Simulation summary

1. hexagonal HfRaS₃ [P6₃/mmc, #194]: r2SCAN+rVV10 magnetic moment 0.00 μB/formula unit
2. trigonal PuInCdBr₆ [P-31c, #163]: r2SCAN+U total spin moment per formula unit 5.00 μB
3. rhombohedral TaBa₃NaO₆ [R-3c, #167]: HSE magnetic moment 0.00 μB per formula unit
4. FePdNi2 [R3m]: GGA-PBEsol (remark: another spin order may be lower) net magnetic moment 4.21 μB per formula unit